Computed values

Crystal  Symmetry  Theory  Result
OsFeO4  Pnc2, No. 30  r²SCAN+U  cell volume (Z = 2) 125.9 Å³
Cu10Pt13Na10Cs2  C2/m, No. 12  DFT (r2SCAN)  unit cell volume (Z = 2) 1330 Å³
La2LiCuSi2  P-6m2  DFT (r2SCAN)  volume of the conventional unit cell (6 atoms) 133.7 Å³
VTi4CN4  I4/mmm, No. 139  DFT (r2SCAN)  unit cell volume (Z = 2) 188.4 Å³; volume per atom 9.420 Å³
ScPb  Cmcm  hybrid DFT (HSE06)  conventional cell volume (8 atoms) 200.7 Å³
PtPdSe2  P42/m, No. 84  DFT (r2SCAN)  cell volume 318.9 Å³; number of formula units Z 4; volume per atom 19.93 Å³
Ti6Mo2CuNi3  I4mm  EAM (force field)  unit-cell volume 363.5 Å³; number of formula units Z 2
PbFCl-type SrFCl  -  PET-MAD-S 1.6+D3(BJ) (machine-learned potential)  unit cell volume (6 atoms) 117.4 Å³
Mo3WS6Se2  Cm, No. 8  PET-OMAD-S+D3(BJ) (machine-learned potential)  volume of the conventional unit cell (24 atoms) 406.7 Å³
CsNa2SbSe2S2  Fmm2  PET-OMat-S (machine-learned potential)  cell volume (Z = 4) 1051 Å³; volume per atom 32.83 Å³
MgCN2  I-42d, No. 122  CHGNet 0.3.0 (machine-learned potential)  cell volume V (Z = 8) 456.5 Å³
LiVSe2  R3m  DFT (PBEsol)  volume of the conventional unit cell (hexagonal axes) 196.3 Å³; number of formula units Z 3
Sn3Ni4Zr4Sb  P-43m, No. 215  r²SCAN+rVV10  conventional cell volume (Z = 1) 226.0 Å³
NdBi3O4Br4  Amm2  r²SCAN+rVV10  cell volume V 502.8 Å³; number of atoms in the cell 24
ScGdRb2O4  Pc, No. 7  DFT (r2SCAN)  unit cell volume (Z = 2) 337.8 Å³
CrTa4  R-3m, No. 166  r²SCAN+rVV10  volume of the conventional unit cell (hexagonal axes) 249.9 Å³; number of formula units Z 3